First-principles data

Ba3Cr2O8 (#5)
functional: r²SCAN+U
convex hull distance ΔE_hull: 0.0 meV atom⁻¹
ρ: 5.24 g/cc
lab value: Ba3Cr2O8 (hexagonal, R-3m): density 5.25 g/cm³ (298 K)

RbCrMoF6 (C2/c)
functional: r²SCAN+U
convex hull distance ΔE_hull: 91 meV atom⁻¹
ρ: 3.51 g/cc

CsCaUCl6 (P-31c)
functional: r²SCAN+U
convex hull distance ΔE_hull: 41 meV atom⁻¹
ρ: 3.02 g/cc

SrCa2V2O8 (#148)
functional: DFT-r2SCAN
convex hull distance ΔE_hull: 0.0 meV atom⁻¹
atomisation energy per atom: 6.04 eV per atom
ρ: 3.89 g/cc

Ba2S3 (Cm)
functional: r²SCAN+rVV10
convex hull distance ΔE_hull: 86 meV atom⁻¹
atomisation energy per atom: 4.65 eV per atom
ρ: 3.99 g/cc
lab value: Ba2S3 (I41md): density 4.13 g/cm³ (single crystal, X-ray density, X-ray diffraction)

CsCdPdF5 (#74)
functional: DFT-r2SCAN
convex hull distance ΔE_hull: 20 meV atom⁻¹
atomisation energy per atom: 3.54 eV per atom
ρ: 5.19 g/cc

Pb2Bi2Te4S (#164)
functional: r²SCAN+rVV10
convex hull distance ΔE_hull: 10 meV atom⁻¹
atomisation energy per atom: 3.11 eV per atom
ρ: 7.73 g/cc
SOC-corrected formation energy: -0.308 eV per atom

Na3Cr2SbS6 (#12)
functional: DFT-r2SCAN
convex hull distance ΔE_hull: 57 meV atom⁻¹
atomisation energy per atom: 3.60 eV per atom
ρ: 3.46 g/cc
SOC-corrected formation energy: -1.055 eV per atom

Tl5AuBr8 (I-4)
functional: r²SCAN+rVV10
convex hull distance ΔE_hull: 42 meV atom⁻¹
atomisation energy per atom: 2.67 eV per atom
ρ: 6.75 g/cc
SOC-corrected formation energy: -0.654 eV per atom

SrBiFeO4 (#11)
functional: r²SCAN+U
convex hull distance ΔE_hull: 107 meV atom⁻¹
ρ: 5.84 g/cc
SOC-corrected formation energy: -1.887 eV per atom

Ba3TeO6 (#14)
functional: DFT-r2SCAN
convex hull distance ΔE_hull: 16 meV atom⁻¹
atomisation energy per atom: 5.02 eV per atom
ρ: 6.17 g/cc
SOC-corrected formation energy: -2.474 eV per atom

Nd2GeCl2 (#164)
functional: r²SCAN+rVV10
remark: 4f levels left out
convex hull distance ΔE_hull: 0.0 meV atom⁻¹
ρ: 5.07 g/cc

C10H8Cl2O4 (#2)
functional: r²SCAN+rVV10
convex hull distance ΔE_hull: 263 meV atom⁻¹
atomisation energy per atom: 4.94 eV per atom
ρ: 1.71 g/cc

ZnMn2Cl6 (C2/c)
functional: r²SCAN+U+rVV10
convex hull distance ΔE_hull: 48 meV atom⁻¹
ρ: 3.13 g/cc

Ca2MgAs2 (Cmc21)
functional: r²SCAN+rVV10
convex hull distance ΔE_hull: 0.0 meV atom⁻¹
atomisation energy per atom: 3.74 eV per atom
ρ: 3.38 g/cc

NaSi2P3 (C2)
functional: DFT-r2SCAN
convex hull distance ΔE_hull: 0.0 meV atom⁻¹
atomisation energy per atom: 3.80 eV per atom
ρ: 2.29 g/cc